Simulation summary

At the r²SCAN+rVV10 level, an orthorhombic CaTi2O4(001)/rhombohedral Al2O3(01-12) junction (remark: this method failed a lab check: work of separation) shows a work per unit area to separate the interface into two free surfaces of 1.32 J m-2.

At the r²SCAN+rVV10 level, a fcc Pb(100)/tetragonal SnO(001) junction (remark: this method failed a lab check: work of separation) shows a work per unit area to separate the interface into two free surfaces of 0.373 J m-2.

At the r²SCAN+rVV10 level, the CuAu(101)–Sc2O3(110) interface (remark: this method failed a lab check: a work of adhesion's change between two substrates) shows a reversible work per unit area to separate the interface into two free surfaces of 1.10 J m-2, an adhesion energy W_ad (capped at twice the metal's surface energy) of 1.10 J m-2 and an equilibrium contact angle of 102 degrees.

According to r²SCAN+rVV10, Fm-3m PbSe(100) on P42/mnm MgF2(100) has a work per unit area to separate the interface into two free surfaces of 0.25 J m-2, a shortest nearest-neighbour distance across the interface of 3.05 Å and a dipole potential step across the interface of -0.35 eV.

According to r²SCAN+rVV10, a cubic RuSi(100)/tetragonal MgF2(100) junction has a work per unit area to separate the interface into two free surfaces of 0.584 J m-2, a shortest nearest-neighbour distance across the interface of 2.22 Å and a dipole potential step across the interface of -0.268 eV.

At the r²SCAN+rVV10 level, a B2 TbMg(100)/rhombohedral Ni3S2(10-11) junction shows a work per unit area to separate the interface into two free surfaces of 3.34 J m-2, a shortest nearest-neighbour distance across the interface of 2.51 Å and a Φ(film) − Φ(substrate) of -1.78 eV.

At the r²SCAN+rVV10 level, a cubic BeSe(110)/orthorhombic BeSiN2(010) junction shows a work per unit area to separate the interface into two free surfaces of 0.92 J m-2, a shortest nearest-neighbour distance across the interface of 1.67 Å and a dipole potential step across the interface of 0.21 eV.

According to r²SCAN+rVV10, a D03 LaMg3(100)/monoclinic BiVO4(010) junction (remark: this method failed a lab check: work of separation) has a work per unit area to separate the interface into two free surfaces of 2.92 J m-2.

According to r²SCAN+rVV10, an orthorhombic LaInO3(001)/orthorhombic LaYO3(100) junction has a work per unit area to separate the interface into two free surfaces of 2.49 J m-2, a shortest nearest-neighbour distance across the interface of 2.12 Å and a dipole potential step across the interface of -0.02 eV.

According to r²SCAN+rVV10, a rock-salt MgO(100)/α-GaGeTe(0001) junction has a work per unit area to separate the interface into two free surfaces of 0.291 J m-2, a shortest nearest-neighbour distance across the interface of 3.38 Å and a dipole potential step across the interface of 0.0340 eV.

At the r²SCAN+rVV10 level, Fm-3m Pt(100) on P21/c HfO2(10-1) (remark: this method failed a lab check: work of separation) shows a work per unit area to separate the interface into two free surfaces of 1.62 J m-2.

At the r²SCAN+rVV10 level, P63/mmc Er(0001) on Fm-3m LaMg3(110), fit 3 shows a work per unit area to separate the interface into two free surfaces of 2.05 J m-2, a shortest nearest-neighbour distance across the interface of 3.14 Å and a Φ(film) − Φ(substrate) of -0.147 eV.